Crystal & Symmetry & System & Functional & Remark & Result \\
\hline
diamond cubic silicon & - & B$_{Si}$–Mn$_{i}$ center & HSE06 & shallow levels aren't counted & highest thermodynamically stable charge state 1 e; most negative stable charge state 0 e \\
monoclinic HfO2 & P21/c & Mg on Hf's site next to interstitial H & HSE06 & the host may rearrange around Mg_Hf–H_i(+1); shallow levels aren't counted & highest thermodynamically stable charge state 1 e \\
zinc-blende GaAs & F-43m & N on As's site next to Sn on Ga's site & HSE06 & shallow levels aren't counted & highest thermodynamically stable charge state 1 e; most negative stable charge state -1 e \\
wurtzite GaN & P63mc & Be on Ga's site next to F on N's site & HSE06 & shallow levels aren't counted & highest thermodynamically stable charge state 1 e; most negative stable charge state -1 e \\
monoclinic zirconia & P2$_{1}$/c & Al$_{Zr}$–F$_{i}$ center & HSE06 & Al_Zr–F_i(0) can rearrange into a lower defect; Al_Zr–F_i can rearrange into a lower defect; shallow levels aren't counted & highest thermodynamically stable charge state 0 e \\
2H-MoS2 & P63/mmc & Mo vacancy & HSE06 & shallow levels aren't counted & highest thermodynamically stable charge state 0 e \\
periclase (magnesium oxide) & - & B$_{Mg}$–Na$_{Mg}$ center & HSE06 & shallow levels aren't counted & highest thermodynamically stable charge state 1 e; most negative stable charge state -2 e \\
B3 aluminum arsenide & - & C$_{As}$–V$_{As}$ center & HSE06 & shallow levels aren't counted & highest thermodynamically stable charge state 2 e; most negative stable charge state -2 e \\